Compound & Symmetry & Functional & Result \\
\hline
Mo4 V1 & I4/m, tetragonal & PET-OMat-S (machine-learned potential) & cell volume V (Z = 2) 152.9 Å³ \\
Ca1 Cd1 K2 Sb2 & P$\bar{4}$m2, tetragonal & AM05 & cell volume V (6 atoms) 205.7 Å³; volume per atom 34.29 Å³ \\
HfTiMo2CN3 & P3m1 & DFT-PBE & cell volume V (Z = 1) 85.36 Å³ \\
Cu1 Ni1 Sb2 & P$\bar{3}$m1, trigonal & PET-OMat-S (machine-learned potential) & cell volume V (Z = 1) 74.91 Å³ \\
Ba2 Cu1 O8 Pt1 Y2 & Pnma, orthorhombic & DFT-r2SCAN & cell volume V (Z = 4) 775.6 Å³ \\
K1 O6 Ti2 V1 & P$\bar{1}$, triclinic & r2SCAN+rVV10 & cell volume V 260.2 Å³; number of formula units Z 2 \\
Ba3Ni4P4 & Immm & DFT-PBE & cell volume V 503.6 Å³; number of formula units Z 2; volume per atom 22.89 Å³ \\
Ir2Si & Fm-3m & DFT-PBEsol & cell volume V (Z = 4) 175.7 Å³; volume per atom 14.64 Å³ \\
Co5 Pt7 & Cm, monoclinic & DFT-r2SCAN & cell volume V 330.0 Å³; number of formula units Z 2 \\
Cr3 Ni12 Zn1 & P4/mmm, tetragonal & DFT-PBEsol & cell volume V 170.9 Å³; number of formula units Z 1; volume per atom 10.68 Å³ \\
C1 N2 Nb3 & Amm2, orthorhombic & PET-OMat-S (machine-learned potential) & cell volume V (12 atoms) 143.2 Å³ \\
Y4NS3 & Cmmm & HISS & cell volume V (Z = 2) 308.8 Å³ \\
Ag1 K5 O1 & C2/c, monoclinic & DFT-r2SCAN & cell volume V (Z = 4) 1207 Å³ \\
Al6 As5 P1 & Pm, monoclinic & DFT-r2SCAN & cell volume V (Z = 1) 269.3 Å³ \\
Ga1 Ti1 & I4$_1$/amd, tetragonal & DFT-r2SCAN & cell volume V (16 atoms) 261.0 Å³; volume per atom 16.31 Å³ \\
AlIn3N4 & Amm2 & DFT-HSE06 & cell volume V 235.2 Å³; number of formula units Z 2 \\
Br6 Cs2 Rb3 Sr1 & C2/m, monoclinic & r2SCAN+rVV10 & cell volume V 1033 Å³; number of formula units Z 2 \\
Al2 Si1 Ti3 Zr3 & P$\bar{6}$2m, hexagonal & PET-OMAD-S (machine-learned potential) & cell volume V 164.2 Å³; number of atoms in the cell 9; volume per atom 18.24 Å³ \\
S1 Se5 Ti1 Zr2 & Cm, monoclinic & r2SCAN+D3(BJ) & cell volume V (18 atoms) 429.5 Å³ \\
SrBi2Sb & P4/mmm & r2SCAN+rVV10 & cell volume V (Z = 1) 122.7 Å³; volume per atom 30.68 Å³ \\
Ag1 Ga2 Li1 Te4 & I$\bar{4}$, tetragonal & r2SCAN+SOC & cell volume V 485.7 Å³; number of atoms in the cell 16 \\
Rh1 V1 & Cmmm, orthorhombic & DFT-PBEsol & cell volume V (Z = 4) 105.2 Å³; volume per atom 13.15 Å³ \\
PdPtBi6 & C2/m & r2SCAN+rVV10 & cell volume V 953.0 Å³; number of atoms in the cell 32 \\
F3 Sb1 & Pm$\bar{3}$m, cubic & DFT-r2SCAN & cell volume V (Z = 1) 85.00 Å³ \\
Eu1 Li2 S4 Si1 & I$\bar{4}$2m, tetragonal & DFT-PBE & cell volume V (Z = 2) 323.4 Å³ \\
F7 Ga1 K1 Mn1 & Imma, orthorhombic & r2SCAN+U & cell volume V 573.2 Å³; number of atoms in the cell 40 \\
Au1 Li1 S1 & Fddd, orthorhombic & DFT-PBE & cell volume V (Z = 16) 934.6 Å³; volume per atom 19.47 Å³ \\
Ge1 Hf1 N2 O1 & I4mm, tetragonal & MS-B86bl & cell volume V 153.8 Å³; number of atoms in the cell 10 \\
As2 I2 Nb1 Sb1 & Imm2, orthorhombic & DFT-PBEsol & cell volume V 720.8 Å³; number of formula units Z 4 \\
ZrMoGe2 & R-3m & DFT-PBEsol & cell volume V (hexagonal axes, Z = 3) 215.3 Å³ \\
Au4 In2 Mg1 & I4/mmm, tetragonal & DFT-HSE06 & cell volume V 282.0 Å³; number of atoms in the cell 14 \\
Cs2HgCl4 & Pnma & r2SCAN+rVV10 & cell volume V 963.5 Å³; number of formula units Z 4; volume per atom 34.41 Å³ \\